First-principles data

crystal, symmetry, method, volume of the unit cell [Å³], number of atoms in the cell, volume per atom [Å³]
Ga2Al2PAs3, Cm, PET-OMat-S+D3(BJ) (machine-learned potential), 354.4, 16, 22.15